Formula  Symmetry  Theory  Result
In2Al4As3P3  P3m1  GFN1-xTB (tight binding)  volume of the conventional unit cell (Z = 1) 274.9 Å³
K2PtSi2  P-3m1  PBE  volume of the conventional unit cell (5 atoms) 191.5 Å³; volume per atom 38.31 Å³
C8H10INO  P-1  HSE06+D3  volume of the conventional unit cell 441.9 Å³; number of formula units Z 2; volume per atom 10.52 Å³
Hf2BAs  Cmcm  r2SCAN  volume of the conventional unit cell (16 atoms) 260.7 Å³
PbZrO3  P4mm  PBEsol  volume of the conventional unit cell 72.00 Å³; number of formula units Z 1
TlCu3O4  P4/mmm  r2SCAN+U+rVV10  volume of the conventional unit cell 214.7 Å³; number of atoms in the cell 16; volume per atom 13.42 Å³
HfW  Fd-3m  PBEsol  volume of the conventional unit cell 283.7 Å³; number of formula units Z 8
ScAlWO6  P312  PBEsol  volume of the conventional unit cell 96.23 Å³; number of atoms in the cell 9; volume per atom 10.69 Å³
DyRh4In3  I4/mmm  r2SCAN  volume of the conventional unit cell (16 atoms) 274.1 Å³
Sb4Te3  R-3m  MACE-MPA-0 (machine-learned potential)  volume of the conventional unit cell (hexagonal axes, Z = 3) 695.9 Å³
B1 InN  -  LAK  volume of the conventional unit cell 104.1 Å³; number of atoms in the cell 8; volume per atom 13.02 Å³
HfTiSe4  P2/m  HSE06+D3(BJ)  volume of the conventional unit cell 132.1 Å³; number of formula units Z 1
TiSnS2Se2  Imm2  r2SCAN  volume of the conventional unit cell 569.4 Å³; number of formula units Z 4
MoSTe  R3m  optB88-vdW  volume of the conventional unit cell (hexagonal axes) 200.5 Å³; number of formula units Z 3
Tl2CN2  C2/m  r2SCAN+rVV10  volume of the conventional unit cell (Z = 2) 199.1 Å³; volume per atom 19.91 Å³
Ba6Ga2Bi  Immm  r2SCAN  volume of the conventional unit cell 1594 Å³; number of atoms in the cell 36